Computed values

Cs3BaEu4Mo8O32 [F222] | r2SCAN (remark: the magnetic order is undecided) | total magnetic moment per formula unit 25.00 μB
ZrCoZn2 [Cmcm] | r2SCAN | total magnetic moment per formula unit 0.00 μB
Li2Co3VO8 [R-3m] | r2SCAN | total magnetic moment per formula unit 0.00 μB
MnRuNiGa [F-43m] | PBEsol | total magnetic moment per formula unit 3.98 μB
Ni3Ga2Ge [P6_3/mmc] | r2SCAN | total magnetic moment per formula unit 0.00 μB
Ag2Te3Se [P-3m1] | r2SCAN+rVV10 | total magnetic moment per formula unit 0.00 μB
FrDySe2 [R-3m] | r2SCAN+rVV10 (remark: 4f moments left out) | total magnetic moment per formula unit 0.00 μB
Na4Yb2GeP4 [Cc] | r2SCAN | total magnetic moment per formula unit 0.13 μB
In3SbTe2 [I4/mmm] | r2SCAN+rVV10 | total magnetic moment per formula unit 0.00 μB
Li2Fe3TaO8 [C2/m] | PBE+U (remark: another spin order may be lower) | total magnetic moment per formula unit 5.00 μB
KNiSbBr2Cl4 [C2] | SCAN+rVV10 (remark: another spin order may be lower) | total magnetic moment per formula unit 2.00 μB
LaCoNiAs2 [F222] | PBEsol+SOC (remark: another spin order may be lower) | total magnetic moment per formula unit 0.62 μB